* orthorhombic Al5Cu6La in Fddd, #70: DFT (r2SCAN) energy above the ground-state hull 0.0 meV per atom, cohesive energy (E_coh) 4.18 eV per atom, D(EF) 0.20 per eV per atom, unenhanced Sommerfeld coefficient γ 5.8 mJ/(mol K²), mass density 6.13 g cm⁻³
* CaLaPd4Sn2 in P-6m2: DFT (r2SCAN) energy above the ground-state hull 25 meV per atom, cohesive energy (E_coh) 4.43 eV per atom, D(EF) 0.55 per eV per atom, unenhanced Sommerfeld coefficient γ 10.32 mJ/(mol K²), mass density 8.15 g cm⁻³, energy of formation including the spin-orbit interaction -0.807 eV per atom
* V6Si5 in Ibam: DFT (r2SCAN) energy above the ground-state hull 6 meV per atom, cohesive energy (E_coh) 5.24 eV per atom, D(EF) 0.61 per eV per atom, unenhanced Sommerfeld coefficient γ 15.7 mJ/(mol K²), mass density 5.21 g cm⁻³; vs lab value: V6Si5 (Ti6Ge5 type, Immm): density = 5.09 g/cm³
* hexagonal GaBaGe in P63/mmc, #194: DFT (r2SCAN) energy above the ground-state hull 0.0 meV per atom, cohesive energy (E_coh) 3.57 eV per atom, D(EF) 0.45 per eV per atom, unenhanced Sommerfeld coefficient γ 3.18 mJ/(mol K²), mass density 5.55 g cm⁻³
* cubic Cu3LaO4 in Pm-3n, #223: r2SCAN+U energy above the ground-state hull 79 meV per atom, D(EF) 0.22 per eV per atom, unenhanced Sommerfeld coefficient γ 4.24 mJ/(mol K²), mass density 6.83 g cm⁻³
* Rh12GaB6 in Im-3: DFT (r2SCAN) energy above the ground-state hull 33 meV per atom, cohesive energy (E_coh) 5.88 eV per atom, D(EF) 0.66 per eV per atom, unenhanced Sommerfeld coefficient γ 29.4 mJ/(mol K²), mass density 10.44 g cm⁻³
* hexagonal Ga2Pt3Y in P63/mmc, #194: DFT (r2SCAN) energy above the ground-state hull 0.0 meV per atom, cohesive energy (E_coh) 5.50 eV per atom, D(EF) 0.33 per eV per atom, unenhanced Sommerfeld coefficient γ 4.62 mJ/(mol K²), mass density 13.14 g cm⁻³, energy of formation including the spin-orbit interaction -0.999 eV per atom
* LaYSn6 in P4/mmm: DFT (r2SCAN) energy above the ground-state hull 38 meV per atom, cohesive energy (E_coh) 3.93 eV per atom, D(EF) 0.62 per eV per atom, unenhanced Sommerfeld coefficient γ 11.76 mJ/(mol K²), mass density 7.29 g cm⁻³, energy of formation including the spin-orbit interaction -0.482 eV per atom
* cubic MnWVTi in F-43m, #216: DFT (r2SCAN) energy above the ground-state hull 126 meV per atom, cohesive energy (E_coh) 5.15 eV per atom, D(EF) 0.67 per eV per atom, unenhanced Sommerfeld coefficient γ 6.32 mJ/(mol K²), mass density 10.02 g cm⁻³, energy of formation including the spin-orbit interaction -0.006 eV per atom
* monoclinic Sn2In5Ca4 in P2/m, #10: DFT (r2SCAN) energy above the ground-state hull 146 meV per atom, cohesive energy (E_coh) 2.91 eV per atom, D(EF) 0.50 per eV per atom, unenhanced Sommerfeld coefficient γ 13.0 mJ/(mol K²), mass density 5.37 g cm⁻³, energy of formation including the spin-orbit interaction -0.473 eV per atom
* hexagonal In3Ir2NiMg3 in P-62m, #189: DFT (r2SCAN) energy above the ground-state hull 73 meV per atom, cohesive energy (E_coh) 3.75 eV per atom, D(EF) 0.40 per eV per atom, unenhanced Sommerfeld coefficient γ 8.46 mJ/(mol K²), mass density 9.15 g cm⁻³, energy of formation including the spin-orbit interaction -0.272 eV per atom
* triclinic SnFeLa4 in P-1, #2: DFT (r2SCAN) energy above the ground-state hull 95 meV per atom, cohesive energy (E_coh) 4.22 eV per atom, D(EF) 0.72 per eV per atom, unenhanced Sommerfeld coefficient γ 10.26 mJ/(mol K²), mass density 6.44 g cm⁻³, energy of formation including the spin-orbit interaction -0.277 eV per atom